Simulation summary

FrLiSO₃·2H₂O (#8)
functional: r2SCAN shifted to the HSE06 gap
refractive index at 589 nm (at 33° from c): 1.59
refractive index at 589 nm (at 14° from a): 1.62
refractive index at 589 nm (along b): 1.62